Computed values

r²SCAN+U run on Pu₂ClF₄ (No. 166) finished: conventional cell volume (hexagonal axes) = 347.8 Å³, number of formula units Z = 3
r²SCAN+U run on MgTi₅O₁₀ (No. 4) finished: conventional cell volume (32 atoms) = 371.5 Å³, volume per atom = 11.61 Å³
DFT-r2SCAN run on Mn₂FeGeN (No. 123) finished: conventional cell volume = 61.10 Å³, number of formula units Z = 1
r²SCAN+rVV10 run on Na₃Ca₃AlSb₄ (No. 186) finished: conventional cell volume = 652.7 Å³, number of formula units Z = 2, volume per atom = 29.67 Å³
DFT-r2SCAN run on OsSi2P4 (Pc) finished: conventional cell volume = 229.0 Å³, number of formula units Z = 2, volume per atom = 16.36 Å³
DFT-r2SCAN run on Ba2Sc8Co3Ir5 (I4/mmm) finished: conventional cell volume (36 atoms) = 748.4 Å³, volume per atom = 20.79 Å³
DFT-PBEsol run on SrLiZn (No. 129) finished: conventional cell volume (Z = 2) = 158.7 Å³
DFT-HSE06 run on KGaPbS₄ (No. 82) finished: conventional cell volume = 421.8 Å³, number of formula units Z = 2